Compound, Space group, System, Functional, Remark, Substitutional energy [eV]
TiO2-II, -, "Ba(Ti), 1 in 16", HSE06 hybrid DFT, doubtful: it includes the strain energy of another functional's geometry, 6.85
rutile-type SiO2, -, "Zn(Si), 1 in 8", HSE06 hybrid DFT, doubtful: it includes the strain energy of another functional's geometry, 9.79
NbSi2C3, "Cm, monoclinic", "B(C) (next to 2 Nb and 2 Si), 1 in 15", r2SCAN meta-GGA, -, 0.53
PtIn2, Fm-3m, "Ta substituting for In, 1 in 16", r2SCAN meta-GGA, -, 0.92
Co6TiSi6, "P-31m, trigonal", "Sb(Si) (site 1 of 3), 1 in 18", HSE06 hybrid DFT, doubtful, 2.22
HgTlAsS3, "Cmce, orthorhombic", "Au(Hg), 1 in 4", r2SCAN meta-GGA, doubtful, 1.02
Sn3AlLa4, "Pmm2, orthorhombic", "Cd(Al), 1 in 4", DFT-LDA, doubtful: it includes the strain energy of another functional's geometry, 0.33
Sr3CaAl8, Cm, "Eu substituting for Sr (next to 12 Al, 1 Ca and 3 Sr), 1 in 9", r2SCAN meta-GGA, doubtful: it includes the strain energy of another functional's geometry, -0.48